First-principles data

Q: What does r2SCAN+rVV10 give for Hg2Cd2TeSe3 in C2?
A: The formation energy is -0.43 eV per atom.

Experiment gives MnO2 (Pnma) a formation enthalpy of -520.1 kJ/mol (orthorhombic, 298 K).
Task: estimate the r2SCAN+U result for ramsdellite MnO2 in Pnma.
Answer: formation energy -1.83 eV per atom

Q: What does r2SCAN+rVV10 give for Br6 I1 K2 Na1 in P-1?
A: The formation energy is -1.13 eV per atom.

Task: estimate the r2SCAN+U result for Co1 Li5 Ni4 O10 in C2/m.
Answer: formation energy -1.52 eV per atom

Q: What does r2SCAN give for Ge1 Ti1 in Pnma?
A: The formation energy is -0.63 eV per atom.

Q: What does r2SCAN give for Au2 Pd1 Sn6 in C2/m?
A: The formation energy is -0.08 eV per atom.

Q: What does r2SCAN give for Ag2 Fe1 Se4 Si1 in Pmn21?
A: The formation energy is -0.34 eV per atom.

Q: What does r2SCAN give for Ag1 As1 Cu2 S4 in I-42m?
A: The formation energy is -0.24 eV per atom.

Q: What does MS2 give for Ba1 Sr3 Te4 in Pm-3m?
A: The formation energy is -1.85 eV per atom.

Q: What does r2SCAN give for C3 Mo1 V2 in P63/mmc?
A: The formation energy is -0.42 eV per atom.

Q: What does r2SCAN give for Au1 Ba1 in Pnma (remark: doubtful: it includes the strain energy of another functional's geometry)?
A: The formation energy is -0.79 eV per atom.

Q: What does LDA give for a sheet of Pd5BiSe2 in I4/mmm (1 layer) (remark: doubtful: it includes the strain energy of another functional's geometry)?
A: The formation energy is -0.12 eV per atom.

Q: What does r2SCAN give for Ag2 Au9 Ca1 in R-3m?
A: The formation energy is -0.20 eV per atom.

Task: estimate the AM05 result for Cd2 Se3 Te1 Zn2 in Pm.
Answer: formation energy -0.46 eV per atom

Q: What does r2SCAN give for Au1 Mg1 Pt1 Zn1 in F-43m?
A: The formation energy is -0.56 eV per atom.

Experimentally, AlAs (F-43m) has a formation enthalpy of -116.32 kJ/mol (298.15 K).
Task: estimate the PBEsol result for wurtzite aluminium arsenide in P63mc.
Answer: formation energy -0.43 eV per atom

Q: What does r2SCAN give for Al2 Ca3 Cu2 Nd1 O10 in P21?
A: The formation energy is -2.69 eV per atom.

Task: estimate the MACE-MPA-0 (machine-learned potential) result for In2 N1 Y6 in Fm-3m.
Answer: formation energy -0.68 eV per atom

In experiments on Na2TeO3 (P21/c), the formation enthalpy is -1003 kJ/mol.
Task: estimate the r2SCAN result for disodium tellurite in P-3 (no spin).
Answer: formation energy -1.58 eV per atom

Task: estimate the HSE06 result for ReWSe2Te2 in P3m1 (remark: doubtful: it includes the strain energy of another functional's geometry).
Answer: formation energy -0.16 eV per atom

Q: What does r2SCAN+rVV10 give for As1 Mg1 Rb1 S3 in P21/m?
A: The formation energy is -0.97 eV per atom.

Q: What does r2SCAN give for As1 Ir2 Si1 Sr1 in I4mm?
A: The formation energy is -0.82 eV per atom.

Task: estimate the LDA result for Al5 As2 P2 Sb1 in I-4m2.
Answer: formation energy -0.43 eV per atom

Task: estimate the r2SCAN result for Rh1 Si3 U2 in P6/mmm.
Answer: formation energy -0.69 eV per atom